Computed values

* Si-I, lattice vacancy next to interstitial oxygen: r²SCAN (+1/0) level relative to the valence band maximum -0.10 eV, (0/-1) level relative to the valence band maximum 0.62 eV
* SrCuAs (space group P6₃/mmc, #194), lithium dopant on a strontium site: r²SCAN with HSE06 band edges (0/-1) level relative to the valence band maximum 0.01 eV, (0/-1) level's depth below the conduction band minimum 0.53 eV
* β-Si₃N₄, magnesium dopant on a silicon site next to a titanium dopant on a silicon site: PBE0 (0/-1) level relative to the valence band maximum 1.45 eV, (-1/-2) level relative to the valence band maximum 1.71 eV
* LaZnPO (space group P4/nmm, #129), oxygen monovacancy: HSE06 (remark: further charges may be stable) (+2/+1) level relative to the valence band maximum 0.89 eV, (+2/+1) level's depth below the conduction band minimum 0.55 eV
* MgPd₂PtO₆ (space group Cmmm, #65), magnesium monovacancy: r²SCAN with HSE06 band edges (0/-1) level relative to the valence band maximum 0.01 eV, (0/-1) level's depth below the conduction band minimum 0.48 eV, (-1/-2) level relative to the valence band maximum 0.04 eV, (-1/-2) level's depth below the conduction band minimum 0.44 eV
* Rb₂CdCl₄ (space group I4/mmm, #139), interstitial chlorine: DD-RSH-CAM (+1/0) level relative to the valence band maximum 2.73 eV, (+1/0) level's depth below the conduction band minimum 4.25 eV, (0/-1) level relative to the valence band maximum 2.78 eV, (0/-1) level's depth below the conduction band minimum 4.21 eV
* LaAsO4 (space group I41/a), Cl on O's site: r²SCAN with HSE06 band edges (+1/-1) level relative to the valence band maximum 4.01 eV, (+1/-1) level's depth below the conduction band minimum 2.26 eV
* ordered In₀.₅Al₀.₅P (space group P-4m2, #115), phosphorus-on-indium antisite: HSE06 (-1/-2) level relative to the valence band maximum 2.19 eV, (-1/-2) level's depth below the conduction band minimum 0.08 eV
* zinc blende AlP, oxygen dopant on a phosphorus site: HSE06 (0/-1) level relative to the valence band maximum 2.07 eV, (0/-1) level's depth below the conduction band minimum 0.22 eV
* cristobalite-type BAsO₄ (space group I-4, #82), iron dopant on an arsenic site: r²SCAN with HSE06 band edges (remark: further charges may be stable) (-1/-2) level relative to the valence band maximum 4.53 eV, (-1/-2) level's depth below the conduction band minimum 2.33 eV, (-2/-4) level relative to the valence band maximum 6.25 eV, (-2/-4) level's depth below the conduction band minimum 0.61 eV
* ScVTe₂O₈ (space group P2₁/c, #14), zirconium dopant on a scandium site: HSE06 (remark: further charges may be stable) (+1/0) level relative to the valence band maximum 2.89 eV, (+1/0) level's depth below the conduction band minimum 1.10 eV
* ordered Cd₀.₅Zn₀.₅Se (space group Cm, #8), zinc monovacancy, site 2a: 0.49 0 0.48: HSE06 (remark: further charges may be stable) (+2/0) level relative to the valence band maximum 0.26 eV, (+2/0) level's depth below the conduction band minimum 1.58 eV, (0/-2) level relative to the valence band maximum 0.70 eV, (0/-2) level's depth below the conduction band minimum 1.15 eV
* ordered In₀.₂Al₀.₈Sb (space group Imm2, #44), magnesium dopant on an aluminum site, Wyckoff 4d, x = 0, y = 0.2, z = 0.0: r²SCAN+rVV10 with HSE06 band edges (0/-1) level relative to the valence band maximum 0.03 eV, (0/-1) level's depth below the conduction band minimum 1.57 eV
* zinc blende AlAs (space group F-43m, #216), silicon dopant on an aluminum site next to an aluminum monovacancy: r²SCAN (remark: Si_Al–v_Al can rearrange into a lower defect) (+1/0) level relative to the valence band maximum 0.13 eV, (0/-1) level relative to the valence band maximum 0.61 eV, (-1/-2) level relative to the valence band maximum 0.93 eV
* cotunnite HfO₂ (space group Pnma, #62), sulfur dopant on an oxygen site, Wyckoff 4c, x = 0.48, y = 0.25, z = 0.84: HSE06 (remark: further charges may be stable) (+4/+2) level relative to the valence band maximum 1.29 eV, (+4/+2) level's depth below the conduction band minimum 3.69 eV, (+2/0) level relative to the valence band maximum 1.58 eV, (+2/0) level's depth below the conduction band minimum 3.40 eV
* Cu₄SiP₈ (space group I4₁/a, #88), sulfur dopant on a phosphorus site, Wyckoff site 16f, x = 0.09, y = 0.14, z = 0.37: r²SCAN with HSE06 band edges (+1/0) level relative to the valence band maximum 1.27 eV, (+1/0) level's depth below the conduction band minimum 0.66 eV, (0/-1) level relative to the valence band maximum 1.48 eV, (0/-1) level's depth below the conduction band minimum 0.44 eV
* ZrS₂ (space group R-3m, #166), interstitial hydrogen: HSE06 (+1/0) level relative to the valence band maximum 1.62 eV, (+1/0) level's depth below the conduction band minimum 0.02 eV
* Pb5Ti5O14 (space group P1), Ti vacancy, site 1a at 0.62 0.96 0.8: r²SCAN with HSE06 band edges (remark: further charges may be stable; Its formation energy is below zero at every Fermi level, so either the crystal takes up this defect in bulk, or a competing phase that would limit it isn't listed) (+2/0) level relative to the valence band maximum 0.53 eV, (+2/0) level's depth below the conduction band minimum 0.85 eV, (0/-2) level relative to the valence band maximum 0.75 eV, (0/-2) level's depth below the conduction band minimum 0.63 eV
* zinc blende GaAs (space group F-43m, #216), platinum dopant on a gallium site: r²SCAN with HSE06 band edges (remark: further charges may be stable) (0/-1) level relative to the valence band maximum 0.73 eV, (0/-1) level's depth below the conduction band minimum 0.62 eV, (-1/-2) level relative to the valence band maximum 1.18 eV, (-1/-2) level's depth below the conduction band minimum 0.17 eV
* glassy La₂O₃, arsenic dopant on a lanthanum site, arithmetic mean over sites: HSE06 (remark: this method failed its lab check; a learned potential made the glass) (+2/+1) level relative to the valence band maximum 3.40 eV, (+2/+1) level's depth below the conduction band minimum 1.33 eV, (+1/0) level relative to the valence band maximum 1.13 eV, (+1/0) level's depth below the conduction band minimum 3.61 eV, (0/-1) level relative to the valence band maximum 3.91 eV, (0/-1) level's depth below the conduction band minimum 0.83 eV
* monoclinic SrNb₂O₆, lithium dopant on a strontium site: r²SCAN with HSE06 band edges (+3/+2) level relative to the valence band maximum 1.08 eV, (+3/+2) level's depth below the conduction band minimum 3.45 eV
* monoclinic ZrO₂ (space group P2₁/c, #14), silicon dopant on a zirconium site next to a titanium dopant on a zirconium site: r²SCAN (remark: some electrons of Si_Zr–Ti_Zr(-2) may be the host's own; some electrons of Si_Zr–Ti_Zr(-3) may be the host's own) (-2/-3) level relative to the valence band maximum 4.25 eV
* W₃Te₂Se₄ (space group P-6m2, #187), fluorine dopant on a tellurium site: HSE06 (+1/0) level relative to the valence band maximum 1.04 eV, (+1/0) level's depth below the conduction band minimum 0.05 eV
* ordered ZnSnAs₁.₅P₀.₅ (space group C2, #5), lithium dopant on a zinc site: HSE06 (0/-1) level relative to the valence band maximum 0.02 eV, (0/-1) level's depth below the conduction band minimum 0.95 eV
* ordered In₁.₅Al₀.₅O₃ (space group R-3, #148), aluminum-on-indium antisite: r²SCAN with HSE06 band edges (remark: further charges may be stable) (+1/0) level relative to the valence band maximum 0.75 eV, (+1/0) level's depth below the conduction band minimum 2.58 eV
* LaZn₃As₃ (space group Pnma, #62), lanthanum monovacancy: HSE06 (0/-1) level relative to the valence band maximum 0.00 eV, (0/-1) level's depth below the conduction band minimum 0.44 eV, (-1/-2) level relative to the valence band maximum 0.03 eV, (-1/-2) level's depth below the conduction band minimum 0.42 eV, (-2/-3) level relative to the valence band maximum 0.06 eV, (-2/-3) level's depth below the conduction band minimum 0.38 eV
* ordered CuGaTe₀.₅S₁.₅ (space group C2, #5), thulium dopant on a copper site: r²SCAN with HSE06 band edges (remark: further charges may be stable; 4f levels left out) (+2/+1) level relative to the valence band maximum 1.04 eV, (+2/+1) level's depth below the conduction band minimum 0.73 eV, (+1/0) level relative to the valence band maximum 1.05 eV, (+1/0) level's depth below the conduction band minimum 0.72 eV
* YF₃ (space group P6₃/m, #176), oxygen dopant on a fluorine site: DD-RSH-CAM (remark: further charges may be stable) (0/-1) level relative to the valence band maximum 7.34 eV, (0/-1) level's depth below the conduction band minimum 6.94 eV
* B1 AlN, silicon dopant on a nitrogen site: r²SCAN with HSE06 band edges (remark: further charges may be stable) (+3/+2) level relative to the valence band maximum 1.35 eV, (+3/+2) level's depth below the conduction band minimum 4.71 eV, (+2/+1) level relative to the valence band maximum 1.65 eV, (+2/+1) level's depth below the conduction band minimum 4.40 eV, (+1/0) level relative to the valence band maximum 2.07 eV, (+1/0) level's depth below the conduction band minimum 3.99 eV [experiment: AlN (P63mc): defect level below the conduction band 0.32 eV (for Si, donor, activation energy, Hall effect), defect level below the conduction band 200 meV (for Si, donor, activation energy, approximate)]
* β-RuP4 (space group P-1), O on P's site, site 2i at 0.27 0.43 0.45: HSE06 (+1/0) level relative to the valence band maximum 1.01 eV, (+1/0) level's depth below the conduction band minimum 0.91 eV, (0/-1) level relative to the valence band maximum 1.47 eV, (0/-1) level's depth below the conduction band minimum 0.45 eV
* amorphous SiO2, H on O's site, mean over sites: r²SCAN (remark: the same calculation in HSE06 failed its lab check; a learned potential made the glass) (+1/0) level relative to the valence band maximum 3.65 eV, (0/-1) level relative to the valence band maximum 4.55 eV, (+1/-1) level relative to the valence band maximum 4.10 eV
* Al₄GeO₈ (space group C2/m, #12), fluorine dopant on an oxygen site, Wyckoff position 4i (0.17, 0, 0.22): r²SCAN with HSE06 band edges (+1/-1) level relative to the valence band maximum 4.99 eV, (+1/-1) level's depth below the conduction band minimum 0.96 eV